Compound, Symmetry, Case, Functional, Remark, Result
Cu5In, P-62m, -, r²SCAN, -, density of states N(E) averaged over approximately EF ± 0.2 eV 0.289 states/eV per atom; isotropically averaged Drude plasma energy 8.112 eV; Drude plasma frequency for light polarized in the basal plane 7.687 eV; c-axis Drude plasma frequency 8.902 eV; ⟨ρλ⟩ (orientational average) 8.543 10⁻¹⁶ Ω m²; basal-plane resistivity scaling figure of merit (ρ0λ) 9.318 10⁻¹⁶ Ω m²
Pd4AuCuSn2, Pmmm, -3% biaxial strain in the (001) plane, LDA, -, density of states N(E) averaged over approximately EF ± 0.2 eV 0.531 states/eV per atom; ΔE vs. the undeformed cell 17.47 meV per atom; direction-averaged in-plane stress σip (positive for tension) -6.753 GPa
Zr2S, P-3m1, -, optB88-vdW, -, density of states N(E) averaged over approximately EF ± 0.2 eV 0.412 states/eV per atom; average Fermi velocity 3.507 10⁵ m/s
Ta4CuAu2, Cmmm, on the lattice of Ta4CuNi2, HSE06, -, density of states N(E) averaged over approximately EF ± 0.2 eV 0.452 states/eV per atom
GaBi2, I4/mmm, "(100) face, 9.3 Å film", HSE12s, -, density of states N(E) averaged over approximately EF ± 0.2 eV 0.410 states/eV per atom
PtCuF4, Immm, "+3% uniaxial strain along [100], other dimensions held", r²SCAN, -, density of states N(E) averaged over approximately EF ± 0.2 eV 0.260 states/eV per atom; near-EF spin polarization -78.73 %; highest spin moment of any atom 0.590 μ_B; ΔE vs. the undeformed cell 2.944 meV per atom; tension-positive uniaxial stress 2.372 GPa
Ti2NbMoN2, Imm2, -, HSE06, -, density of states N(E) averaged over approximately EF ± 0.2 eV 0.419 states/eV per atom
MgPt2Al, P4/mmm, "(110) face, 4.1 Å film", r²SCAN+SOC, -, density of states N(E) averaged over approximately EF ± 0.2 eV 0.442 states/eV per atom
HfCuZn, P-6m2, -, PBEsol, -, density of states N(E) averaged over approximately EF ± 0.2 eV 0.668 states/eV per atom; average Fermi velocity 4.622 10⁵ m/s; isotropically averaged Drude plasma energy 5.360 eV; Drude plasma frequency for light polarized in the basal plane 4.189 eV; c-axis Drude plasma frequency 7.149 eV; ⟨ρλ⟩ (orientational average) 8.910 10⁻¹⁶ Ω m²
Ba2Au3In4Ga, P-4m2, -1% biaxial strain in the (100) plane, r²SCAN-L, -, density of states N(E) averaged over approximately EF ± 0.2 eV 0.537 states/eV per atom
1T-vanadium disulfide, -, -1% biaxial strain in the (10-10) plane, r²SCAN+D3(BJ), -, density of states N(E) averaged over approximately EF ± 0.2 eV 0.714 states/eV per atom; average Fermi velocity 3.190 10⁵ m/s; ΔE vs. the undeformed cell 1.470 meV per atom; direction-averaged in-plane stress σip (positive for tension) -1.391 GPa
Co2Ni2GeSi, P4mm, -, PBEsol, -, density of states N(E) averaged over approximately EF ± 0.2 eV 1.179 states/eV per atom; near-EF spin polarization -37.51 %; shear modulus (VRH average) 49.76 GPa; aggregate Young's modulus Y (VRH) 138.1 GPa; single-crystal elastic constant C11 231.7 GPa; single-crystal elastic constant C12 200.9 GPa
GaBNSb, P3m1, +2.4% biaxial strain in the (0001) plane, r²SCAN, -, density of states N(E) averaged over approximately EF ± 0.2 eV 0.122 states/eV per atom; c-axis Drude plasma frequency 1.813 eV; ⟨ρλ⟩ (orientational average) 41.82 10⁻¹⁶ Ω m²; basal-plane resistivity scaling figure of merit (ρ0λ) 32.88 10⁻¹⁶ Ω m²; ΔE vs. the undeformed cell 14.58 meV per atom; direction-averaged in-plane stress σip (positive for tension) 6.076 GPa
CuZnO2, P3m1, -1% uniaxial strain along [1-100], vdW-DF-cx, -, density of states N(E) averaged over approximately EF ± 0.2 eV 0.689 states/eV per atom; average Fermi velocity 2.150 10⁵ m/s; ΔE vs. the undeformed cell 0.110 meV per atom; tension-positive uniaxial stress -0.632 GPa
In3BN2P2, P-4m2, -, r²SCAN, -, density of states N(E) averaged over approximately EF ± 0.2 eV 0.095 states/eV per atom
Hf2ZrNbN4, P-6m2, -, MGGAC, -, density of states N(E) averaged over approximately EF ± 0.2 eV 0.361 states/eV per atom
SrCuAsF, P4/nmm, -, r²SCAN+rVV10, -, density of states N(E) averaged over approximately EF ± 0.2 eV 0.352 states/eV per atom
Mo3W3Si2, R32, -1% biaxial strain in the (0001) plane, LAK, doubtful, density of states N(E) averaged over approximately EF ± 0.2 eV 0.414 states/eV per atom
ReNb2S3Se3, P3m1, -, r²SCAN+SOC, -, density of states N(E) averaged over approximately EF ± 0.2 eV 0.812 states/eV per atom
Ti4IrAg, P4/mmm, -, r²SCAN, -, density of states N(E) averaged over approximately EF ± 0.2 eV 0.494 states/eV per atom; isotropically averaged Drude plasma energy 3.317 eV; Drude plasma frequency for light polarized in the basal plane 3.632 eV; c-axis Drude plasma frequency 2.576 eV; ⟨ρλ⟩ (orientational average) 17.06 10⁻¹⁶ Ω m²; basal-plane resistivity scaling figure of merit (ρ0λ) 14.39 10⁻¹⁶ Ω m²
NiGaAl, F-43m, -, PBEsol, -, density of states N(E) averaged over approximately EF ± 0.2 eV 0.417 states/eV per atom; average Fermi velocity 9.305 10⁵ m/s; shear modulus (VRH average) 49.03 GPa; aggregate Young's modulus Y (VRH) 129.8 GPa; single-crystal elastic constant C11 183.5 GPa; single-crystal elastic constant C12 92.47 GPa
Pd5CdSe, P4/mmm, on the lattice of Pd5InSe, vdW-DF3-opt1, -, density of states N(E) averaged over approximately EF ± 0.2 eV 0.302 states/eV per atom
Ru3CoNiAl5, P4mm, at 12 GPa, r²SCAN, -, density of states N(E) averaged over approximately EF ± 0.2 eV 0.481 states/eV per atom
InGa2, I4/mmm, -, HSE06, doubtful: it relaxed to a cell whose proportions differ from the given one's by over 8%, density of states N(E) averaged over approximately EF ± 0.2 eV 0.384 states/eV per atom; average Fermi velocity 14.13 10⁵ m/s; single-crystal elastic constant C11 35.88 GPa; single-crystal elastic constant C12 57.27 GPa; single-crystal elastic constant C13 49.13 GPa; single-crystal elastic constant C33 52.60 GPa
La2Pd6In, P-3m1, -, HSE06, doubtful, density of states N(E) averaged over approximately EF ± 0.2 eV 0.276 states/eV per atom
Y2Hf2GeSi, P4mm, on the lattice of Y2Ti2GeSi, SOGGA11, -, density of states N(E) averaged over approximately EF ± 0.2 eV 0.731 states/eV per atom
Cu2Al, Cmcm, -, HSE06, -, density of states N(E) averaged over approximately EF ± 0.2 eV 0.242 states/eV per atom
CrCo2In, Fm-3m, on the lattice of TiCo2In, r²SCAN+rVV10, -, density of states N(E) averaged over approximately EF ± 0.2 eV 1.303 states/eV per atom; average Fermi velocity 1.759 10⁵ m/s; near-EF spin polarization -7.34 %; highest spin moment of any atom 2.391 μ_B
Sr2Co2CP2, C2/m, -, MS-B86bl, -, density of states N(E) averaged over approximately EF ± 0.2 eV 0.664 states/eV per atom
La2CoNiCu2Si4, P4mm, "+3% biaxial strain in the (110) plane, other dimensions held", PBEsol, doubtful, density of states N(E) averaged over approximately EF ± 0.2 eV 0.565 states/eV per atom
MnPtNi4, Cmmm, "+1.5% uniaxial strain along [100], other dimensions held", HSE12s, -, density of states N(E) averaged over approximately EF ± 0.2 eV 0.238 states/eV per atom; near-EF spin polarization -26.60 %; highest spin moment of any atom 4.479 μ_B; ΔE vs. the undeformed cell 1.699 meV per atom; tension-positive uniaxial stress 2.652 GPa
WRu2Zn, Fm-3m, at 10 GPa, r²SCAN-L, -, density of states N(E) averaged over approximately EF ± 0.2 eV 0.134 states/eV per atom